GGA-PBEsol gives substitutional In in rhombohedral Sb (#166) (1 out of 32) (remark: doubtful: it includes the strain energy of another functional's geometry) a ΔE_sub of 0.17 eV.
MACE-MPA-0 (machine-learned potential) gives a S-for-N substitution (next to 6 Sc) in AlSc₃N₄ (#221) (1 out of 16) a ΔE_sub of 1.66 eV.
GGA-PBE predicts that a Hf-for-In substitution in rocksalt InN (#225) (1 out of 16) (remark: doubtful: it includes the strain energy of another functional's geometry) has a ΔE_sub of -4.00 eV.
MACE-MPA-0 (machine-learned potential) predicts that a Si-for-N substitution in cubic BN (1 out of 27) has a ΔE_sub of 10.66 eV.